Computed values

Calculations on B4 Hf1 Ir3 (P63/m) with DFT (r2SCAN) yield an E_above_hull of 20 meV atom⁻¹, an atomization energy per atom of 7.12 eV/atom, a total density of states (TDOS) at E_F of 0.29 per eV per atom, a band value of the electronic specific heat coefficient of 5.52 mJ/(mol K²), a volumetric mass density of 15.2 g/cm3 and a SOC-corrected formation energy of -0.544 eV/atom.
With DFT (r2SCAN), we obtain for MgInGa2 (P4/mmm) an E_above_hull of 92 meV atom⁻¹, an atomization energy per atom of 2.47 eV/atom, a total density of states (TDOS) at E_F of 0.35 per eV per atom, a band value of the electronic specific heat coefficient of 3.32 mJ/(mol K²) and a volumetric mass density of 5.77 g/cm3.
With r2SCAN+rVV10, we obtain for TlSbTe2 (R-3m) a heat capacity at constant volume (50 K) of 69.2 J/(mol K), a heat capacity at constant volume (100 K) of 90.0 J/(mol K), a heat capacity at constant volume (200 K) of 97.2 J/(mol K), a heat capacity at constant volume (298 K) of 98.4 J/(mol K), a heat capacity at constant volume (600 K) of 99.6 J/(mol K) and a heat capacity at constant volume (1000 K) of 99.6 J/(mol K).
With DFT (r2SCAN), we obtain for Pt3Zn (Cmmm) an E_above_hull of 0.0 meV atom⁻¹, an atomization energy per atom of 4.99 eV/atom, a total density of states (TDOS) at E_F of 0.71 per eV per atom, a band value of the electronic specific heat coefficient of 6.68 mJ/(mol K²), a volumetric mass density of 18.25 g/cm3 and a SOC-corrected formation energy of -0.344 eV/atom.
Calculations on Ni1 Pt7 Si8 (Pm) with r2SCAN, harmonic, at constant volume yield a harmonic vibrational heat capacity at 298 K calculated with r2SCAN of 358 J/(mol K).
With DFT (r2SCAN), we obtain for Pt12 V1 Zr3 (P4/mmm) an E_above_hull of 15 meV atom⁻¹, an atomization energy per atom of 6.57 eV/atom, a total density of states (TDOS) at E_F of 0.30 per eV per atom, a band value of the electronic specific heat coefficient of 11.5 mJ/(mol K²), a volumetric mass density of 17.35 g/cm3 and a SOC-corrected formation energy of -0.927 eV/atom.
With DFT (r2SCAN), we obtain for MgZn2-type TmRe2 (remark: 4f levels left out) an E_above_hull of 0.0 meV atom⁻¹, a total density of states (TDOS) at E_F of 0.69 per eV per atom, a band value of the electronic specific heat coefficient of 4.89 mJ/(mol K²), a volumetric mass density of 16.56 g/cm3 and a SOC-corrected formation energy of -0.352 eV/atom.
Calculations on Ir1 O12 Sc6 (R-3) with DFT (r2SCAN) yield a heat capacity at constant volume (50 K) of 34 J/(mol K), a heat capacity at constant volume (100 K) of 122 J/(mol K), a heat capacity at constant volume (200 K) of 276 J/(mol K), a heat capacity at constant volume (298 K) of 357 J/(mol K), a heat capacity at constant volume (600 K) of 439 J/(mol K) and a heat capacity at constant volume (1000 K) of 460 J/(mol K).